{"formula": "Sn4Se5S3", "sg": "Cm", "xc": "MACE-MPA-0 (machine-learned potential)", "cell volume V (24 atoms) [Å³]": 633.9}
{"formula": "monoclinic Sn₃Ge₈Si₃", "sg": "Cm", "xc": "PBE", "cell volume V [Å³]": 713.0, "number of atoms in the cell": 28}
{"formula": "orthorhombic CaMgSn", "sg": "Pnma", "xc": "r2SCAN+rVV10", "conventional cell volume [Å³]": 319.7, "number of atoms in the cell": 12}
{"formula": "orthorhombic LiNb₈O₁₄", "sg": "Pmc2₁", "xc": "r²SCAN", "cell volume V [Å³]": 565.3, "number of atoms in the cell": 46}
{"formula": "orthorhombic CaMnTiN₃", "sg": "Pmmn", "xc": "r²SCAN", "unit cell volume (24 atoms) [Å³]": 277.2}
{"formula": "trigonal NbCo₂NiSi₅", "sg": "P3m1", "xc": "GFN1-xTB (tight binding)", "cell volume V (9 atoms) [Å³]": 131.3, "volume per atom [Å³]": 14.59}
{"formula": "tetragonal Rb₂SnTe₅", "sg": "I4/mcm", "xc": "r2SCAN+rVV10", "cell volume V (Z = 4) [Å³]": 1168}
{"formula": "delafossite LaCuO2", "sg": "R-3m", "xc": "MS1", "cell volume V (hexagonal axes) [Å³]": 217.9, "number of atoms in the cell": 12}
{"formula": "rhombohedral RbOsF₆", "sg": "R-3", "xc": "r²SCAN", "unit-cell volume (hexagonal axes) [Å³]": 380.9, "number of formula units Z": 3, "volume per atom [Å³]": 15.87}
{"formula": "orthorhombic Sr₂PtZn", "sg": "Amm2", "xc": "PBEsol", "cell volume V [Å³]": 220.4, "number of atoms in the cell": 8, "volume per atom [Å³]": 27.55}
{"formula": "monoclinic ZrTiO₄", "sg": "C2/m", "xc": "PBEsol", "unit cell volume (24 atoms) [Å³]": 305.5}
{"formula": "alpha-KTe", "xc": "r²SCAN", "unit-cell volume [Å³]": 517.8, "number of atoms in the cell": 12}
{"formula": "BaMoSe3", "sg": "Pm-3m", "xc": "HSE06", "cell volume [Å³]": 125.7, "number of atoms in the cell": 5, "volume per atom [Å³]": 25.13}
{"formula": "tetragonal CsKCa₂P₂", "sg": "P4mm", "xc": "PBEsol", "unit cell volume [Å³]": 192.4, "number of formula units Z": 1}
{"formula": "rock salt VN", "xc": "PBEsol", "unit-cell volume [Å³]": 67.60, "number of formula units Z": 4, "volume per atom [Å³]": 8.450}
{"formula": "monoclinic In₄AlSbAs₄", "sg": "Cm", "xc": "SevenNet-l3i5 (machine-learned potential)", "conventional cell volume (20 atoms) [Å³]": 594.0}
{"formula": "trigonal NbTiCN", "sg": "P3m1", "xc": "PBEsol", "unit cell volume (Z = 1) [Å³]": 42.03}
{"formula": "tetragonal Al₂CTe", "sg": "I-42d", "xc": "HSE06", "unit cell volume [Å³]": 296.3, "number of atoms in the cell": 16}
{"formula": "cubic ThNH", "sg": "F-43m", "xc": "r2SCAN+rVV10", "unit cell volume [Å³]": 174.1, "number of atoms in the cell": 12, "volume per atom [Å³]": 14.51}
{"formula": "trigonal TlPtPO₆", "sg": "P312", "xc": "MACE-MPA-0 (machine-learned potential)", "unit cell volume [Å³]": 105.4, "number of atoms in the cell": 9, "volume per atom [Å³]": 11.71}
{"formula": "tetragonal Ba₃O₂S", "sg": "I4/mmm", "xc": "PBEsol", "unit cell volume (12 atoms) [Å³]": 305.9, "volume per atom [Å³]": 25.50}
{"formula": "monoclinic NaY₂IrO₆", "sg": "P2₁/c", "xc": "r²SCAN", "conventional cell volume (Z = 2) [Å³]": 243.4, "volume per atom [Å³]": 12.17}
{"formula": "trigonal Si₄Ge₃Sn", "sg": "P3m1", "xc": "r²SCAN", "unit-cell volume [Å³]": 182.2, "number of formula units Z": 1}
{"formula": "orthorhombic YNi₂SiP", "sg": "Fmm2", "xc": "HSE06", "cell volume V [Å³]": 284.3, "number of atoms in the cell": 20}